DFT-r2SCAN run on Ir2GaB2 in I4/mmm finished: average volume per atom = 11.5 A^3/atom
r2SCAN with HSE06 band edges run on wurtzite ZnO, Ga at the Zn position (remark: further charges may be stable) finished: (+1/0) thermodynamic transition level below the conduction band edge = 0.03 eV; vs observed: ZnO (P63mc): defect level below the conduction band 55 meV (for Ga, donor)
DFT-r2SCAN run on MnCoAl₂(111) surface in I4/mmm, No. 139 finished: E_vac − EF = 4.25 eV
r2SCAN+rVV10 run on ZrTe₃ in P2₁/m, No. 11, absolute temperature 600 K finished: median phonon MFP for thermal transport = 17 nm, median phonon group velocity (heat-carrying modes) = 1.8 km s⁻¹, κ-weighted median phonon relaxation time = 8.5 ps
DFT-r2SCAN run on CaSn(PO₄)₂ in C2/c, No. 15 finished: EFG tensor eigenvalue Vzz for P = -3.30 ×10²¹ V/m², P-site field-gradient asymmetry parameter = 0.15
DFT-r2SCAN run on ScTi₂Pd₉ in P4/mmm, No. 123 (remark: metallic, and in good metals electrons carry most of the heat) finished: B/G = 2.09, longitudinal sound velocity = 5.47 km s⁻¹, transverse wave speed cT = 2.95 km s⁻¹, mean sound speed = 3.30 km s⁻¹, TD = 398 K, amorphous limit of the lattice thermal conductivity = 1.0 W/m·K
GFN1-xTB (tight binding) run on Ga₄BAs₅ in I4̄m2, No. 119, uniaxial strain ∥ [100]: +1% (remark: without LO-TO splitting) finished: maximum zone-center phonon frequency (no LO-TO splitting) = 510 1/cm
DFT-r2SCAN run on Y₃HfRu₄ in P4/mmm, No. 123 (remark: metallic, and in good metals electrons carry most of the heat) finished: B/G = 2.25, longitudinal sound velocity = 4.83 km s⁻¹, transverse wave speed cT = 2.55 km s⁻¹, mean sound speed = 2.85 km s⁻¹, TD = 319 K, amorphous limit of the lattice thermal conductivity = 0.78 W/m·K
DFT-r2SCAN run on SrAu₄In₄ in P4₂/nmc, No. 137 finished: magnitude of CQ(In) = 79.3 MHz, highest pure quadrupole resonance frequency of indium = 13.1 MHz
DD-RSH-CAM run on ordered Hf₀.₅Ti₀.₅O₂ in I4₁/a, No. 88, O vacancy (remark: further charges may be stable) finished: (+2/+1) thermodynamic transition level above the valence band edge = 3.97 eV, (+2/+1) thermodynamic transition level below the conduction band edge = 1.99 eV, (+1/0) thermodynamic transition level above the valence band edge = 4.77 eV, (+1/0) thermodynamic transition level below the conduction band edge = 1.19 eV
r2SCAN+rVV10 run on K₂LiScBr₆ in I4/m, No. 87, +1.5% (001) biaxial strain, out-of-plane dimension fixed finished: theoretical bandgap energy = 3.54 eV
SevenNet-l3i5 (machine-learned potential) run on Y2NiZn in Fm-3m finished: average volume per atom = 21.1 A^3/atom
DFT-PBEsol run on Ta₂W₂Cu in I4/mmm, No. 139 finished: formation energy from the elements = 0.06 eV per atom
r2SCAN+rVV10 run on Mn₃Pd₂Te₈ in C2/m, No. 12 finished: Fermi-level density of states g(EF) in the presence of SOC = 0.50 per eV per atom
DFT-r2SCAN run on Ti₃CO₂ in Fddd, No. 70 finished: bulk elastic modulus = 230 GPa
DFT-HSE06 run on RbLiHo2O4 in Cmcm (remark: 4f levels left out) finished: theoretical bandgap energy = 5.15 eV